DFT results

crystal; space group; method; calculated band gap Eg [eV]
Li3IBr2; Cc; r2SCAN+rVV10; 5.03